Simulation summary

With r2SCAN meta-GGA, we obtain for the (10-11) surface of CrAs (space group P63/mmc) (ending in Cr over As) a work function of 3.81 eV.
Calculations on the (110) antiperovskite AlSc3C surface (terminated by a half-occupied layer of Sc over ScAlC) with r2SCAN meta-GGA yield a work function of 2.45 eV.
With r2SCAN meta-GGA, we obtain for the (001) surface of Y4RhPt3 (space group Pmm2) (ending in Y over Pt and Rh) a work function of 2.98 eV.
With DFT (PBEsol), we obtain for a (0001) thin film of Rh (about 13 Å thick) a work function of 5.22 eV.
With r2SCAN meta-GGA, we obtain for the (001) surface of Fe11Si (space group Cmmm) (ending in Fe2Si over 3 Fe) a work function of 3.77 eV.
Calculations on the (31-1) surface of Gd5S7 (space group C2/m) with r2SCAN+rVV10 yield a work function of 2.93 eV.
Calculations on the (210) Nb3P surface (space group Pm-3n) with r2SCAN meta-GGA yield a work function of 4.16 eV.
Calculations on the (112) surface of Ba2InGa3Al4 (space group P-4m2) (ending in GaAl over Ba2InGaAl2) with r2SCAN meta-GGA yield a work function of 3.59 eV.
With r2SCAN+rVV10, we obtain for the (10-11) surface of Y4Se2S (space group R-3m) (ending in Y over Se and Y) a work function of 3.01 eV.
Calculations on the (20-1) surface of TiTa5C4 (space group C2/m) (ending in half a plane of Ta over 2 C) with r2SCAN meta-GGA yield a work function of 3.88 eV.
Calculations on the (010) surface of BaIn (space group Cmcm) (ending in Ba over Ba and 2 In) with r2SCAN meta-GGA yield a work function of 2.14 eV.
With DFT (PBEsol), we obtain for the (010) Ga3Co4Hf2 surface (space group C2/m) (4.3 Å film) a work function of 4.23 eV.
With r2SCAN meta-GGA, we obtain for the (100) surface of Ni2GaAs (space group P21/c) (no spin) a work function of 4.93 eV.
Calculations on the (100) surface of AlB2PAs2 (space group Imm2) (5.3 Å film) with SCAN yield a work function of 5.50 eV.
With r2SCAN meta-GGA, we obtain for the (001) Al8Au4SrSi surface (space group P4mm) (terminated by a half-occupied layer of Sr over Si) a work function of 2.33 eV.
With r2SCAN meta-GGA, we obtain for the (11-20) Al4Fe3Tc2 surface (space group P-3m1) a work function of 4.72 eV.
Calculations on the (01-12) Zn17La2 surface (space group R-3m) (terminated by a half-occupied layer of Zn over La) with r2SCAN meta-GGA yield a work function of 3.80 eV.
With r2SCAN meta-GGA, we obtain for the (010) ScSi surface (space group Pnma) a work function of 3.83 eV.
With r2SCAN meta-GGA, we obtain for the (101) TiSe surface (space group Pnma) (terminated by Se over Ti2Se) a work function of 3.90 eV.
Calculations on the (10-14) Sn4As3 surface (space group R-3m) (terminated by Sn over As) with r2SCAN+rVV10 yield a work function of 4.31 eV.
With HSE06 hybrid DFT, we obtain for the (001) V2Ta2C3 surface (space group C2/m) (5.0 Å film) a work function of 3.98 eV.
With r2SCAN+rVV10, we obtain for the (10-10) NiAs-type ScTe surface (space group P6_3/mmc) (terminated by Te over 2 Sc) a work function of 3.77 eV.
With BLYP, we obtain for the (110) TiV2Ag2S6 surface (space group C2/m) (9.5 Å film) a work function of 4.97 eV.
Calculations on the (010) surface of PdTeSe (space group P21/m) (9.8 Å film) with HLE17 yield a work function of 5.83 eV.